DFT results

Task: estimate the PBEsol+DMFT result for monoclinic CuPtCo2O4 in P2/c (under 4 GPa).
Answer: Sommerfeld coefficient 3.840 mJ/(mol K²)

Q: What does r2SCAN+U give for Mg14NiMnO16 in Pmmm?
A: The C_V,m at 50 K is 19 J/(mol K), the C_V,m at 100 K is 144 J/(mol K), the C_V,m at 200 K is 442 J/(mol K), the C_V,m at 298 K is 595 J/(mol K), the C_V,m at 600 K is 739 J/(mol K) and the C_V,m at 1000 K is 778 J/(mol K).

Q: What does r2SCAN+rVV10 give for rhombohedral RbCeS2 in R-3m?
A: The vib. entropy (50 K) is 19.2 J/(mol K), the vib. entropy (100 K) is 55.2 J/(mol K), the vib. entropy (200 K) is 110.8 J/(mol K), the vib. entropy (298 K) is 147.6 J/(mol K), the vib. entropy (600 K) is 215.6 J/(mol K) and the vib. entropy (1000 K) is 266.4 J/(mol K).

Q: What does r2SCAN+rVV10 give for Zr2GaTe in Cmcm?
A: The E above hull is 0.0 meV per atom, the atomisation energy per atom is 5.30 eV atom⁻¹, the density of states at the Fermi level is 0.36 per eV per atom, the unenhanced Sommerfeld coefficient γ is 3.36 mJ/(mol K²), the crystallographic density D_x is 7.12 g/cc and the E_form (SOC) is -0.922 eV atom⁻¹.

Task: estimate the GGA-PBEsol result for cubic Y2AgSn in Fm-3m.
Answer: min. optical phonon freq. at Γ (imag. as negative) 73.03 cm-1, linear CTE α_avg (300 K) 12.92 ppm/K, Grüneisen parameter at 300 K 1.678, C_p at 300 K 101.72 J/(mol K) and 298.15 K entropy 184.96 J/(mol K)

Q: What does PET-OMAD-S (machine-learned potential) give for hcp Re in P63/mmc?
A: The linear CTE α_avg (300 K) is 5.403 ppm/K, the Grüneisen parameter at 300 K is 1.954, the C_p at 300 K is 24.30 J/(mol K) and the 298.15 K entropy is 37.45 J/(mol K).
Measurements on it find a linear thermal expansion coefficient of 6.6 10⁻⁶/K (hcp, average over directions), a Grüneisen parameter of 2.44, a heat capacity of 25.48 J/(mol K) (hexagonal) and a standard entropy of 36.86 J/(mol K) (hcp, 298.15 K).

Task: estimate the r²SCAN result for monoclinic CaAg2Ga3 in C2/m.
Answer: E above hull 115 meV per atom, atomisation energy per atom 2.95 eV atom⁻¹, density of states at the Fermi level 0.33 per eV per atom, unenhanced Sommerfeld coefficient γ 4.74 mJ/(mol K²) and crystallographic density D_x 6.63 g/cc

Q: What does r²SCAN give for GdPdAuSi2 in I-4m2?
A: The E above hull is 0.0 meV per atom, the atomisation energy per atom is 4.97 eV atom⁻¹, the density of states at the Fermi level is 0.30 per eV per atom, the unenhanced Sommerfeld coefficient γ is 3.55 mJ/(mol K²), the crystallographic density D_x is 9.65 g/cc and the E_form (SOC) is -0.807 eV atom⁻¹.

Q: What does r²SCAN give for orthorhombic YIn2Sn2 in Cmcm?
A: The E above hull is 77 meV per atom, the atomisation energy per atom is 3.42 eV atom⁻¹, the density of states at the Fermi level is 0.48 per eV per atom, the unenhanced Sommerfeld coefficient γ is 5.60 mJ/(mol K²), the crystallographic density D_x is 7.10 g/cc and the E_form (SOC) is -0.334 eV atom⁻¹.

Q: What does r²SCAN give for YIr2P in I41/amd?
A: The E above hull is 0.0 meV per atom, the atomisation energy per atom is 6.54 eV atom⁻¹, the density of states at the Fermi level is 0.43 per eV per atom, the unenhanced Sommerfeld coefficient γ is 4.08 mJ/(mol K²), the crystallographic density D_x is 12.14 g/cc and the E_form (SOC) is -1.079 eV atom⁻¹.

Task: estimate the r²SCAN result for orthorhombic Y3Rh4As4 in Immm.
Answer: E above hull 47 meV per atom, atomisation energy per atom 5.29 eV atom⁻¹, density of states at the Fermi level 0.38 per eV per atom, unenhanced Sommerfeld coefficient γ 9.8 mJ/(mol K²) and crystallographic density D_x 8.26 g/cc

Q: What does GGA-PBEsol give for hexagonal Sc2MoB6 in P6/mmm?
A: The min. optical phonon freq. at Γ (imag. as negative) is 265.1 cm-1, the linear CTE α_avg (300 K) is 5.288 ppm/K, the Grüneisen parameter at 300 K is 1.373, the C_p at 300 K is 139.05 J/(mol K) and the 298.15 K entropy is 95.94 J/(mol K).

Q: What does r²SCAN give for Pd5Al3:Zn,Ga (8 Zn_Pd per 20 Pd sites, 6 Ga_Al per 12 Al sites) (remark: it fails the test of stability)?
A: The ΔV/V on formation from the elements is -8.90 %, the enthalpy of formation from the elements is -0.541 eV/atom and the energy above the convex hull of competing phases is 0.058 eV/atom.

Task: estimate the r2SCAN+rVV10 result for BaSr2S3 in Immm.
Answer: vib. entropy (50 K) 22.8 J/(mol K), vib. entropy (100 K) 75.0 J/(mol K), vib. entropy (200 K) 158.4 J/(mol K), vib. entropy (298 K) 213.6 J/(mol K), vib. entropy (600 K) 315.6 J/(mol K) and vib. entropy (1000 K) 391.2 J/(mol K)

Q: What does r²SCAN give for tetragonal Ni9Zn2Sb in P4/mmm?
A: The E above hull is 21 meV per atom, the atomisation energy per atom is 4.05 eV atom⁻¹, the density of states at the Fermi level is 0.57 per eV per atom, the unenhanced Sommerfeld coefficient γ is 16.0 mJ/(mol K²), the crystallographic density D_x is 9.36 g/cc and the E_form (SOC) is -0.106 eV atom⁻¹.

Task: estimate the r2SCAN+rVV10 result for monoclinic ZnInGeAs3 in Cm.
Answer: C_V,m at 50 K 47.4 J/(mol K), C_V,m at 100 K 94.2 J/(mol K), C_V,m at 200 K 130.8 J/(mol K), C_V,m at 298 K 140.4 J/(mol K), C_V,m at 600 K 147.0 J/(mol K) and C_V,m at 1000 K 148.8 J/(mol K)

Q: What does r²SCAN give for orthorhombic Mg6GaAl in Amm2?
A: The E above hull is 66 meV per atom, the atomisation energy per atom is 2.09 eV atom⁻¹, the density of states at the Fermi level is 0.41 per eV per atom, the unenhanced Sommerfeld coefficient γ is 7.76 mJ/(mol K²) and the crystallographic density D_x is 2.44 g/cc.

Q: What does r²SCAN give for monoclinic ZnSnO2 in C2/m?
A: The C_V,m at 50 K is 22.0 J/(mol K), the C_V,m at 100 K is 43.6 J/(mol K), the C_V,m at 200 K is 71.2 J/(mol K), the C_V,m at 298 K is 83.6 J/(mol K), the C_V,m at 600 K is 95.2 J/(mol K) and the C_V,m at 1000 K is 98.0 J/(mol K).

Task: estimate the r2SCAN, harmonic, at constant volume result for trigonal Na7Sr8Mg9 in P-3m1.
Answer: lattice specific heat at 298 K in the harmonic approximation (r2SCAN) 581 J/(mol K)

Task: estimate the r²SCAN result for NaLuPd6O8 in Pm-3.
Answer: E above hull 0.0 meV per atom, atomisation energy per atom 4.55 eV atom⁻¹, density of states at the Fermi level 0.14 per eV per atom, unenhanced Sommerfeld coefficient γ 5.4 mJ/(mol K²) and crystallographic density D_x 8.46 g/cc

Task: estimate the r²SCAN result for tetragonal Ti2MoNi in P4/mmm.
Answer: E above hull 21 meV per atom, atomisation energy per atom 5.17 eV atom⁻¹, density of states at the Fermi level 0.87 per eV per atom, unenhanced Sommerfeld coefficient γ 8.20 mJ/(mol K²) and crystallographic density D_x 7.13 g/cc

Task: estimate the r²SCAN result for MgZn2Al in Cmcm.
Answer: E above hull 99 meV per atom, atomisation energy per atom 2.09 eV atom⁻¹, density of states at the Fermi level 0.18 per eV per atom, unenhanced Sommerfeld coefficient γ 1.72 mJ/(mol K²) and crystallographic density D_x 4.43 g/cc

Q: What does r2SCAN+rVV10 give for monoclinic Na2TlNpBr8 in P2/m?
A: The E above hull is 54 meV per atom, the atomisation energy per atom is 3.19 eV atom⁻¹, the density of states at the Fermi level is 0.08 per eV per atom, the unenhanced Sommerfeld coefficient γ is 2.2 mJ/(mol K²), the crystallographic density D_x is 4.75 g/cc and the E_form (SOC) is -1.397 eV atom⁻¹.

Task: estimate the r²SCAN result for tetragonal Ta5Mo4Co in P4/mmm.
Answer: E above hull 19 meV per atom, atomisation energy per atom 6.88 eV atom⁻¹, density of states at the Fermi level 0.66 per eV per atom, unenhanced Sommerfeld coefficient γ 15.6 mJ/(mol K²), crystallographic density D_x 13.78 g/cc and E_form (SOC) -0.190 eV atom⁻¹

Q: What does PBEsol+DMFT give for Nb3O2N in P4/mmm?
A: The Sommerfeld coefficient is 2.676 mJ/(mol K²).

Q: What does r²SCAN give for hexagonal Y3Pt2In3 in P-62m?
A: The E above hull is 20 meV per atom, the atomisation energy per atom is 4.87 eV atom⁻¹, the density of states at the Fermi level is 0.55 per eV per atom, the unenhanced Sommerfeld coefficient γ is 10.40 mJ/(mol K²), the crystallographic density D_x is 8.92 g/cc and the E_form (SOC) is -0.989 eV atom⁻¹.

Task: estimate the r²SCAN result for rhombohedral CrZr3S6 in R-3.
Answer: E above hull 6 meV per atom, atomisation energy per atom 5.49 eV atom⁻¹, density of states at the Fermi level 0.28 per eV per atom, unenhanced Sommerfeld coefficient γ 6.6 mJ/(mol K²) and crystallographic density D_x 4.19 g/cc

Task: estimate the r2SCAN+U result for monoclinic CrP2O7 in C2.
Answer: E above hull 49 meV per atom, density of states at the Fermi level 0.07 per eV per atom, unenhanced Sommerfeld coefficient γ 1.6 mJ/(mol K²) and crystallographic density D_x 3.46 g/cc

Task: estimate the a learned potential, harmonic, on a structure that the potential relaxed and DFT didn't result for NiTaO3 in P-1.
Answer: upper-to-lower edge frequency ratio of the lowest phonon band gap (machine-learning potential, 1 if no gap) 1, ZPE (MLIP) 63.8 meV per atom and vibrational entropy at 298 K from a machine-learning potential 110.0 J/(mol K)

Task: estimate the r²SCAN result for cubic V6RhPd in Pm-3.
Answer: E above hull 13 meV per atom, atomisation energy per atom 4.95 eV atom⁻¹, density of states at the Fermi level 1.01 per eV per atom, unenhanced Sommerfeld coefficient γ 18.96 mJ/(mol K²) and crystallographic density D_x 7.90 g/cc

Q: What does r²SCAN give for orthorhombic Ca3Zn in Pnma?
A: The E above hull is 5 meV per atom, the density of states at the Fermi level is 0.93 per eV per atom, the unenhanced Sommerfeld coefficient γ is 8.80 mJ/(mol K²) and the crystallographic density D_x is 2.24 g/cc.
Experiment gives Ca3Zn (Re3B type, Cmcm) a density of 2.2 g/cm³ (X-ray density, X-ray diffraction).

Q: What does r²SCAN give for orthorhombic Hf5ZrFe6 in Cmmm?
A: The E above hull is 85 meV per atom, the atomisation energy per atom is 5.57 eV atom⁻¹, the density of states at the Fermi level is 0.33 per eV per atom, the unenhanced Sommerfeld coefficient γ is 9.5 mJ/(mol K²), the crystallographic density D_x is 11.77 g/cc and the E_form (SOC) is -0.122 eV atom⁻¹.